Computed values

With r2SCAN, we obtain for CdZn$_3$As$_4$O$_{14}$ [P1, triclinic] an electron effective mass of 0.31 m_e.
Calculations on lanthanum scandate (100) grown on nickel monoaluminide (110) with r2SCAN+rVV10 (remark: an idealized interface; this method failed its lab check) yield an inverse interface capacitance with frozen ions of 1.2 m²/F and an added equivalent oxide thickness with frozen ions of 0.4 Å.
Calculations on YSH [P-6m2] with SCAN+rVV10 yield a formation energy of -1.85 eV/atom.
Calculations on TlCsO$_2$ [R$\bar{3}$m, rhombohedral] (-2.25% biaxial strain parallel to (0001)) with SevenNet-0 (machine-learned potential) yield a volume of 18.5 Å³/atom.
With HSE03, we obtain for Zn$_2$MgSe$_3$(100) surface [I$\bar{4}$m2, tetragonal] (10.1 Å thick layer) a surface electron affinity of 3.52 eV.
With HSE06 + spin-orbit coupling, we obtain for the junction between gallium arsenide and Al$_{0.3125}$Ga$_{0.6875}$As$_{0.9375}$Sb$_{0.0625}$ on a (001) GaAs substrate an electron barrier from the first layer into the second of 0.202 eV, a hole barrier from the first layer into the second of 0.0505 eV, a calculated first layer's gap of 1.30 eV and a calculated second layer's gap of 1.56 eV.
With r2SCAN, we obtain for Ag$_6$BaSi$_2$ [P4/mmm, tetragonal] an elastic constant (C11) of 129 GPa, an elastic constant (C12) of 36.5 GPa, an elastic constant (C13) of 71.2 GPa, an elastic constant (C33) of 112 GPa, an elastic constant (C44) of 46.5 GPa and an elastic constant (C66) of 18.8 GPa.
Calculations on the a-Al$_2$O$_3$–largely disordered MoSr interface, with 4.5 O/nm² at the interface with r2SCAN with HSE06 band edges (remark: a learned potential made the glass; doubtful) yield a hole barrier of 5.364 eV.
With r2SCAN+rVV10, we obtain for Fm-3m NbN(100) on Ibam SiS2(010) a shortest distance across of 2.72 Å and an interface dipole of -0.273 eV.
With HSE06, we obtain for a disordered solid solution of In$_2$O$_{2.938}$Se$_{0.062}$ [Ia$\bar{3}$, cubic] a calculated band gap with spin-orbit coupling of 1.85 eV.
With r2SCAN, we obtain for TiNi$_4$S$_4$ [I$\bar{4}$2m, tetragonal] an electrons per atom (filled shells, Ni 3d) of 8.8, a band centre from the Fermi level (filled shells, Ni 3d) of -1.77 eV, an electrons per atom (filled shells, Ti 3d) of 3.1, a band centre from the Fermi level (filled shells, Ti 3d) of -3.01 eV, an electrons per atom (filled shells, S 3p) of 4.6 and a band centre from the Fermi level (filled shells, S 3p) of -5.05 eV.
Calculations on MoNb$_3$ [Immm, orthorhombic] with SevenNet-0 (machine-learned potential) yield a volume of 17.6 Å³/atom.